First-principles data

DFT-r2SCAN predicts that Mg2Ag2Ga in Cmc21 has a conventional cell volume of 364.2 Å³ and a number of atoms in the cell of 20. DFT-r2SCAN gives Mn3As2 in P4/nmm a conventional cell volume of 204.9 Å³ and a number of formula units Z of 2. PBE+D3(BJ) gives Bi3Te2Se in P3m1 a conventional cell volume of 384.3 Å³, a number of formula units Z of 2 and a volume per atom of 32.03 Å³. DFT-PBEsol predicts that GaAl2BP4 in R3m has a conventional cell volume (hexagonal axes) of 435.1 Å³ and a number of atoms in the cell of 24. DFT-HSE06 predicts that Ta2NbMo5 in C2/m has a conventional cell volume (Z = 2) of 259.0 Å³. DFT-r2SCAN predicts that GdPd2Al3 in P6/mmm has a conventional cell volume (Z = 1) of 105.8 Å³. MACE-MPA-0+D3(BJ) (machine-learned potential) gives SrAl2HfO6 in R32 a conventional cell volume (hexagonal axes, Z = 3) of 308.3 Å³. AM05 predicts that Ba2ZrSnO6 in P4/mmm has a conventional cell volume (10 atoms) of 143.8 Å³ and a volume per atom of 14.38 Å³. DFT-PBE gives GaAlO3 in R3c a conventional cell volume (hexagonal axes) of 281.6 Å³ and a number of atoms in the cell of 30. DFT-r2SCAN gives Ag2SiO3(O2) in C2/m a conventional cell volume of 1081 Å³, a number of atoms in the cell of 64 and a volume per atom of 16.89 Å³. DFT-r2SCAN predicts that BaAl3Si in I4mm has a conventional cell volume of 224.8 Å³, a number of formula units Z of 2 and a volume per atom of 22.48 Å³. DFT-r2SCAN predicts that RbMgP in P4/nmm has a conventional cell volume (Z = 2) of 160.3 Å³.